Task: estimate the HSE06+D3(BJ) result for the neutral Hf_Pt defect (site 1 of 2) in HfPt4Se10 (space group P-3m1, #164) (45-atom simulation cell).
Answer: electronic DOS in a window of about ±0.4 eV centered on the Fermi energy 0.104 states/eV per atom

Task: estimate the DFT-HSE06 result for FrNiBr3 (space group P63/mmc).
Answer: magnitude of the largest Ni magnetic moment within atomic spheres 1.65 μB

Q: What does DFT-r2SCAN give for Ir3Si (space group I4/mcm)?
A: The single-crystal elastic constant C33 is 550.6 GPa, the single-crystal elastic constant C44 is 71.84 GPa, the Hill-averaged Poisson ratio is 0.350, the v_L (polycrystal) is 5.086 km/s, the transverse acoustic velocity v_T in polycrystalline form is 2.440 km/s and the θ_D^el is 340.6 K.

Q: What does r2SCAN+rVV10 give for the (100) surface of LaNiGeN (space group P4/nmm) (7.6 Å film)?
A: The surface energy γ is 1.60 J/m^2.

Q: What does DFT-HSE06 give for IrCo2 (space group P-6m2, #187) (remark: not the ground state)?
A: The electronic DOS in a window of about ±0.2 eV centered on the Fermi energy is 0.379 states/eV per atom.

Task: estimate the DFT-r2SCAN result for Li4Hg3Bi (space group I4/mmm).
Answer: mean atoms-in-molecules (AIM) charge on Li 0.87 e, mean atoms-in-molecules (AIM) charge on Hg -0.78 e and mean atoms-in-molecules (AIM) charge on Bi -1.14 e

Q: What does SCAN give for Mg2SSe (010) (space group Pmmn, #59) (5.3 Å thin film)?
A: The surface electron affinity χ is 2.51 eV.

Task: estimate the r2SCAN+U result for Fe4OF7 (space group Cc, #9).
Answer: formation energy -2.39 eV atom⁻¹

Q: What does r2SCAN with spin–orbit coupling give for Cu2SiSe3 (space group Cmc21, #36) (remark: The undoped crystal's own electrons and holes change the coefficient by 10 μV/K or more up to 10¹⁸ per cm³ at 900 K, and the second set's often at heavier doping and lower temperature too. Those values hang on the gap, and on giving electrons and holes the same relaxation time. r2SCAN usually makes a gap too narrow. HSE06 gives these bands a gap of 1.68 eV)?
A: The undoped Seebeck coefficient at 600 K is -468 μV K⁻¹ and the undoped Seebeck coefficient at 900 K is -284 μV K⁻¹.

Task: estimate the DFT-HSE06 result for the Cd 3d5/2 level in Na6LiCd (space group C2/m, #12).
Answer: electron binding energy with the Fermi level taken as zero 402.48 eV

Q: What does DFT-PBEsol give for KCd2InTe4 (space group I-42m, #121)?
A: The average volume per atom is 38.1 A^3/atom.

Task: estimate the AM05 result for HfN (space group P-62m).
Answer: electronic DOS in a window of about ±0.2 eV centered on the Fermi energy 0.615 states/eV per atom

Task: estimate the DFT-r2SCAN result for LaFeCoB2 (space group I-4m2, #119).
Answer: small-sphere absorption in water over the 400–700 nm range 16 μm²/μm³ and small-sphere absorption in water over the 700–1350 nm range 6.3 μm²/μm³

Q: What does r2SCAN+rVV10 with HSE06 band edges give for the Pd3S(001)/Au2O3(110) interface (remark: this method failed a lab check: a barrier's change between two metals on one substrate)?
A: The Schottky barrier to the conduction band is 1.38 eV and the Schottky barrier to the valence band is 1.12 eV.

Q: What does strained cells' levels (r2SCAN, without spin-orbit coupling) give for Cu3AuO2 (space group R-3m) (temperature: 900, bands: hse06, carriers: electrons, doping: 19)?
A: The CBM deformation potential E_def is 6.2 eV.

Q: What does HISS+SOC give for the (100) surface of Bi2O2Se (space group C2/c) (16.5 Å film)?
A: The calculated smallest direct gap is 2.185 eV.

Task: estimate the r2SCAN+rVV10 result for AuZrTe2 (space group Amm2).
Answer: free-carrier plasma frequency 4.46 eV, √⟨v_F²⟩ 7.80 ×10⁵ m/s, ρλ 20.1 ×10⁻¹⁶ Ω m², lowest free-carrier plasma energy 1.46 eV, highest plasma frequency ω_p in any direction 5.53 eV and resistivity scaling figure of merit ρλ for the best axis 12.9 ×10⁻¹⁶ Ω m²

Task: estimate the DFT-HSE06 result for In2Ga3P4As (100) (space group Imm2, #44) (8.0 Å thin film).
Answer: calculated electronic band gap 1.73 eV

Q: What does r2SCAN shifted to the HSE06 gap give for YNiIO6 (space group P312, #149)?
A: The long-wavelength refractive index is 1.91, the high-frequency dielectric constant is 3.66, the index of refraction at 589 nm is 1.95, the optical anisotropy Δn in the long-wavelength limit is 0.066, the birefringence at 589 nm is 0.074 and the Abbe coefficient is 38.

Q: What does DFT-PBEsol give for CoPdNi2 (11-20) (space group R3m, #160) (3.8 Å thin film)?
A: The electronic DOS in a window of about ±0.2 eV centered on the Fermi energy is 1.410 states/eV per atom, the near-E_F spin polarization is -71.06 % and the largest on-site spin moment is 1.987 μB.

Q: What does DFT-HSE06 give for HfNb4S8 (space group P63/mmc)?
A: The calculated electronic band gap is 0.38 eV.

Q: What does DFT-r2SCAN give for ScZrGa4 (space group Imm2, #44)?
A: The mean imaginary dielectric constant ε₂ due to interband transitions at wavelengths of 800 to 2500 nm is 31.

Q: What does r2SCAN+rVV10 give for Li2PbThTe4 (space group P2/m)?
A: The calculated electronic band gap is 1.05 eV.

Q: What does DFT-r2SCAN give for the neutral Vac_O defect in Sc8C3O (space group R-3m, #166) (48-atom simulation cell)?
A: The electronic DOS in a window of about ±0.4 eV centered on the Fermi energy is 0.644 states/eV per atom.

Task: estimate the DFT-r2SCAN result for BiMgO3 (space group R-3).
Answer: elastic stiffness C15 2.2 GPa

Task: estimate the DFT-r2SCAN result for Hf2ZrRu3 (space group P-3m1, #164).
Answer: mean atoms-in-molecules (AIM) charge on Hf 1.56 e, mean atoms-in-molecules (AIM) charge on Zr 1.58 e and mean atoms-in-molecules (AIM) charge on Ru -1.57 e

Task: estimate the r2SCAN+rVV10 result for AgIn5S8 (space group P-42m).
Answer: formation energy -0.67 eV atom⁻¹

Task: estimate the r2SCAN+U result for CoMnWO6 (space group P-31c, #163).
Answer: number of 2p electrons per oxygen atom in filled states 4.9 and oxygen 2p band centre (filled states only, valence band top at zero) -3.33 eV

Task: estimate the DFT-HSE06 result for the (211) surface of Tb3Cu3Sb4 (space group I-43d) (ending in Sb over Tb, from the bulk band edges) (remark: 4f levels left out).
Answer: VBM depth below vacuum 4.30 eV

Task: estimate the r2SCAN+rVV10 result for Zn3BeTe4 (100) (space group P-43m, #215) (half a layer of Zn termination above 2 Te, from the bulk band edges).
Answer: VBM depth below vacuum 5.13 eV

Task: estimate the DFT-r2SCAN result for SrCaCuGe2Si (space group Fmmm, #69).
Answer: mean imaginary dielectric constant ε₂ due to interband transitions at wavelengths of 800 to 2500 nm 14

Task: estimate the r2SCAN+rVV10 result for CuTa2Se5 (space group Cmcm, #63).
Answer: ε_1 at 633 nm 5.1 and dielectric loss factor ε″ at 633 nm wavelength 13